First-principles data

* BaCa3O4 in Cmmm: GGA-PBEsol formation energy from the elements -2.83 eV per atom
* tetragonal barium tungsten oxide: HSE06 hybrid DFT optical dielectric constant 3.12
* Fe2NiH in P-3m1: r2SCAN meta-GGA maximum magnetic moment on an individual atom 2.61 Bohr magnetons, magnetization 1.99 T, Fermi-level spin polarization magnitude 58 %, energy of the lowest non-ferromagnetic order relative to the ferromagnetic state 39 meV per magnetic atom
* CeNiGa in Pnma: r2SCAN meta-GGA net magnetic moment μ 0.00 Bohr magnetons per atom
* Ba8Ta16O31 in I4/mmm: r2SCAN meta-GGA net magnetic moment μ 0.00 Bohr magnetons per atom
* Pd9InSn2 in P4/mmm: r2SCAN meta-GGA calculated E_gap 0.00 eV
* NbMoSe4 in C2/m: MACE-MPA-0 (machine-learned potential) (remark: doubtful: it includes the strain energy of another functional's geometry) formation energy from the elements -0.74 eV per atom
* Sr5Ru2N6 in C2/c: HSE06 hybrid DFT calculated E_gap 0.35 eV
* SrLa2ZnO5 in Pna21: r2SCAN meta-GGA calculated E_gap 4.50 eV
* BaSr2RhIn in P4/mmm: r2SCAN meta-GGA principal EFG component Vzz at the Sr site -9.72 ×10²¹ V/m², (Vxx − Vyy)/Vzz at the Sr site 0.09, magnitude of CQ(Sr) 71.7 MHz, highest zero-field quadrupole resonance frequency of the Sr nuclei 11.9 MHz, principal EFG component Vzz at the Rh site -13.9 ×10²¹ V/m²
* Sr3Al4O9 in P-1: r2SCAN meta-GGA bulk modulus B0 91 GPa
* chalcopyrite copper gallium disulfide: r2SCAN+rVV10+SOC formation energy from the elements -0.77 eV per atom
* SrCaS2 in R-3m: MACE-MPA-0 (machine-learned potential) elastic stiffness c44 41.38 GPa, isotropic Poisson ratio (VRH) 0.230, longitudinal sound speed in the polycrystalline material 5.712 km s⁻¹, polycrystalline shear wave velocity 3.384 km s⁻¹, Debye characteristic temperature from elastic data 378.8 K
* DyOsB2 in Pnma: r2SCAN meta-GGA phonon energy at which the cumulative resistivity at 77 K reaches 50% of its total 14 meV
* GeSnO3 in R-3c: GGA-PBEsol calculated lowest direct band-gap energy E_dir 2.437 eV
* infinite-layer SrCuO2, (001)-plane biaxial strain: -0.8%: LDA (VWN) D(E) averaged from about 0.2 eV below to about 0.2 eV above EF 0.175 states/eV per atom, average Fermi velocity 6.852 10⁵ m/s
* In2AlAs3 in I-4m2, for T = 600 K: r2SCAN+rVV10 lattice thermal conductivity κL in the a direction 8.6 W m-1 K-1, lattice thermal conductivity κl in the b direction 8.6 W m-1 K-1, c-axis lattice thermal conductivity 5.5 W m-1 K-1
* CaCl2 (010)/B4C (010) heterostructure, lattice match 2: r2SCAN+rVV10 with HSE06 band edges VBO (CaCl2 − B4C) -2.37 eV, CBO (CaCl2 − B4C) 0.894 eV
* HfZr2Rh2CuAl3 in Amm2: r2SCAN meta-GGA principal EFG component Vzz at the Hf site 16.1 ×10²¹ V/m², (Vxx − Vyy)/Vzz at the Hf site 0.04, magnitude of CQ(Hf) 1310 MHz, highest zero-field quadrupole resonance frequency of the Hf nuclei 281 MHz, principal EFG component Vzz at the Zr site 5.79 ×10²¹ V/m², (Vxx − Vyy)/Vzz at the Zr site 0.07
* Zn2AlNO2 in Cmc2_1, (100)-oriented surface, film 9.5 angstroms in thickness: N12-SX calculated E_gap 3.64 eV
* AuInSe2 in I-42m, positive charge carriers (holes): r2SCAN + spin-orbit coupling thermoelectric power (TEP) at 900 K with doping of 1e+18 per cubic centimetre 727 uV/K, thermoelectric power (TEP) at 900 K with doping of 1e+19 per cubic centimetre 529 uV/K, thermoelectric power (TEP) at 900 K with doping of 1e+20 per cubic centimetre 332 uV/K, thermoelectric power (TEP) at 900 K with doping of 1e+21 per cubic centimetre 140 uV/K
* As2Se3 (arsenic(III) selenide) in C2/m, Sn-on-As substitution (Sn_As), site multiplicity 4, Wyckoff letter i, coordinates 0.3, 0, 0.86: HSE06 hybrid DFT (remark: further charges may be stable) ε(+/-) − Ev 0.84 eV, Ec − ε(+/-) 0.17 eV
* KY2CuS4 in Cmcm: r2SCAN+rVV10, without spin-orbit coupling, averaged at 300 K, over all directions mean hole effective mass mh* 0.93 m₀
* Pd7As2Te in I4/mmm: r2SCAN meta-GGA ħω_p 4.03 eV, r.m.s. Fermi speed 4.73 ×10⁵ m/s, resistivity–mean free path product (ρλ) 15.5 ×10⁻¹⁶ Ω m², minimum plasma frequency 1.78 eV, Drude plasma energy (maximum over directions) 4.77 eV, ρλ along the most favorable axis 11.1 ×10⁻¹⁶ Ω m²